We ran r²SCAN on MgPdZn11 intermetallic (C2/m, #12) and found that its real part ε1 of the complex permittivity for 633 nm light is -23 and its imaginary relative permittivity (2nk) at 633 nm is 26.
We ran r²SCAN on Sr4GaBi intermetallic (C2/c, #15) and found that its magnitude of CQ(Bi) is 156 MHz and its frequency of the uppermost Bi NQR line is 24.7 MHz.